DFT results

With DFT (PBE), we obtain for NiAs-type FeO a total magnetic moment of 0.00 μB per formula unit.
With r2SCAN meta-GGA, we obtain for Zr3Al8C8S2 (space group P-3m1) a total magnetic moment of 0.00 μB per formula unit.